hexagonal Cu3Sn (space group P63/mmc), biaxially strained by +1% in the (0001) plane
functional: PBEsol
density of states within about 0.2 eV of the Fermi energy: 0.287 states/eV per atom
strain energy: 1.508 meV/atom
mean biaxial stress (tension positive): 1.757 GPa

(010) orthorhombic TiPt2 surface (space group Immm), d_slab = 11.3 Å
functional: vdW-DF-cx
density of states within about 0.2 eV of the Fermi energy: 0.886 states/eV per atom

rhombohedral Pd2Se3 (space group R-3m), at p = 3 GPa
functional: HSEsol
density of states within about 0.2 eV of the Fermi energy: 0.421 states/eV per atom

tetragonal ScZrRuCo (space group P4mm), +2.4% biaxial (100) strain at constant perpendicular cell length
functional: PBEsol
density of states within about 0.2 eV of the Fermi energy: 0.437 states/eV per atom
mean Fermi velocity ⟨vF⟩: 3.310 10⁵ m/s
strain energy: 20.71 meV/atom
mean biaxial stress (tension positive): 8.269 GPa

tetragonal Sc5AuAg4 (space group P4/mmm)
functional: HSE06
density of states within about 0.2 eV of the Fermi energy: 0.593 states/eV per atom
GH: 39.20 GPa
E_VRH: 102.5 GPa
elastic stiffness c11: 117.7 GPa
elastic stiffness c12: 77.18 GPa
elastic stiffness c13: 69.97 GPa

(110) tetragonal RhNi4Cu4 surface (space group I4/mmm), d_slab = 10.7 Å
functional: HSE06
density of states within about 0.2 eV of the Fermi energy: 0.229 states/eV per atom
near-EF spin polarization: 19.38 %
max. atomic spin moment ms: 1.007 μB

ZrNb3C2N2 (space group P4/mmm)
functional: HSE06
density of states within about 0.2 eV of the Fermi energy: 0.351 states/eV per atom

monoclinic GaIn3N2Sb2 (space group Pm), [001] axis strained uniaxially by +1.2%
functional: HSE06
remark: doubtful: the average over energy may be far from the value at the Fermi level itself, and can even change the other way
density of states within about 0.2 eV of the Fermi energy: 0.243 states/eV per atom

orthorhombic Fe4PtNi (space group Cmmm), biaxially strained by -1.6% in the (001) plane
functional: r2SCAN
density of states within about 0.2 eV of the Fermi energy: 0.756 states/eV per atom
near-EF spin polarization: -64.28 %
max. atomic spin moment ms: 2.920 μB

rhombohedral Rh2Pd3 (space group R-3m), at p = 6 GPa
functional: SG4
density of states within about 0.2 eV of the Fermi energy: 1.661 states/eV per atom

tetragonal Ti3NiRh2 (space group P4/mmm)
functional: PBEsol+SOC
density of states within about 0.2 eV of the Fermi energy: 1.299 states/eV per atom

(10-11) rhombohedral Pd4Ag surface (space group R-3m), d_slab = 4.8 Å
functional: HSE06
remark: doubtful
density of states within about 0.2 eV of the Fermi energy: 0.696 states/eV per atom

monoclinic SiMnSe4 (space group C2/m), biaxially strained by -1% in the (100) plane
functional: r²SCAN+rVV10
density of states within about 0.2 eV of the Fermi energy: 0.119 states/eV per atom
near-EF spin polarization: 15.34 %
max. atomic spin moment ms: 3.212 μB
strain energy: 1.885 meV/atom
mean biaxial stress (tension positive): -1.532 GPa

trigonal Pd3TeSSe4 (space group P3m1)
functional: r²SCAN+D3(BJ)
density of states within about 0.2 eV of the Fermi energy: 0.414 states/eV per atom

tetragonal LaScPtSi2 (space group I-4m2)
functional: r²SCAN-L
density of states within about 0.2 eV of the Fermi energy: 0.301 states/eV per atom

tetragonal ZrPd5Ga (space group P4/mmm), +2% uniaxial deformation along [001], cell otherwise fixed
functional: HSE06
density of states within about 0.2 eV of the Fermi energy: 0.147 states/eV per atom
strain energy: 4.595 meV/atom
uniaxial stress (tension positive): 4.351 GPa

trigonal AgAl5 (space group P-3m1)
functional: HSE12s
density of states within about 0.2 eV of the Fermi energy: 0.321 states/eV per atom

tetragonal Rh2Ni2AsP (space group P4mm)
functional: AM05
density of states within about 0.2 eV of the Fermi energy: 0.154 states/eV per atom

tetragonal CaZr4N5 (space group I4/m)
functional: optB88-vdW
density of states within about 0.2 eV of the Fermi energy: 0.265 states/eV per atom

tetragonal Ta2Co (space group I4/mcm), [110] axis strained uniaxially by +3%
functional: r2SCAN
remark: doubtful: the average over energy may be far from the value at the Fermi level itself, and can even change the other way
density of states within about 0.2 eV of the Fermi energy: 0.830 states/eV per atom

orthorhombic Hf2ZrN (space group Cmmm)
functional: HISS
density of states within about 0.2 eV of the Fermi energy: 0.318 states/eV per atom
mean Fermi velocity ⟨vF⟩: 5.160 10⁵ m/s

3R-tantalum disulphide, [1-100] axis strained uniaxially by +1%
functional: vdW-DF-C09
density of states within about 0.2 eV of the Fermi energy: 0.792 states/eV per atom
mean Fermi velocity ⟨vF⟩: 2.579 10⁵ m/s

cubic Mo4CoRh (space group F-43m)
functional: TPSS
density of states within about 0.2 eV of the Fermi energy: 0.795 states/eV per atom
near-EF spin polarization: 2.54 %
max. atomic spin moment ms: 1.538 μB

tetragonal MoRu3 (space group I4/mmm)
functional: LDA
density of states within about 0.2 eV of the Fermi energy: 0.911 states/eV per atom
mean Fermi velocity ⟨vF⟩: 4.955 10⁵ m/s

monoclinic La3Ru2Ga3 (space group C2/m)
functional: HSE03
density of states within about 0.2 eV of the Fermi energy: 0.474 states/eV per atom

Mn2CoZn (space group F-43m), (110) surface, 4.0 Å film
functional: PBEsol
remark: doubtful
density of states within about 0.2 eV of the Fermi energy: 0.811 states/eV per atom
near-EF spin polarization: -54.57 %

rhombohedral SrAg3 (space group R-3m)
functional: HSE12s
density of states within about 0.2 eV of the Fermi energy: 0.322 states/eV per atom
mean Fermi velocity ⟨vF⟩: 9.332 10⁵ m/s

Mg2LaSi2 (space group P4/mmm)
functional: PBEsol
density of states within about 0.2 eV of the Fermi energy: 0.335 states/eV per atom

NiSi2P3 (space group Imm2), +3% uniaxial strain along [001]
functional: LAK
density of states within about 0.2 eV of the Fermi energy: 0.190 states/eV per atom

tetragonal TiNbGa6 (space group P4/mmm)
functional: r2SCAN
density of states within about 0.2 eV of the Fermi energy: 0.212 states/eV per atom

orthorhombic TaFe3Ni2 (space group Fmm2)
functional: LDA
density of states within about 0.2 eV of the Fermi energy: 0.951 states/eV per atom
near-EF spin polarization: -50.32 %
max. atomic spin moment ms: 2.414 μB

orthorhombic NbWIrCu (space group Pmm2)
functional: BEEF-vdW
density of states within about 0.2 eV of the Fermi energy: 0.656 states/eV per atom
mean Fermi velocity ⟨vF⟩: 4.098 10⁵ m/s